First-principles data

| formula | space group | functional | result |
|---|---|---|---|
| 1T-Li2MnO2 | - | SevenNet-l3i5 (machine-learned potential) | cell volume (Z = 1) 48.04 Å³; volume per atom 9.609 Å³ |
| Ca6Y2O | Fm-3m, #225 | DFT-r2SCAN | cell volume 1210 Å³; number of formula units Z 4; volume per atom 33.62 Å³ |